DFT results

crystal & symmetry & functional & polycrystalline shear modulus in the Voigt-Reuss-Hill approximation [GPa] & VRH Young's modulus [GPa] & Hill-averaged Poisson ratio & polycrystalline longitudinal sound velocity [km s⁻¹] & polycrystalline transverse sound velocity [km s⁻¹] & Debye temperature from elastic constants [K] \\
\hline
Pd-Mn compound Pd5Mn & Cmmm & PET-OMat-S (machine-learned potential) & 50.64 & 136.3 & 0.346 & 4.475 & 2.173 & 293.8 \\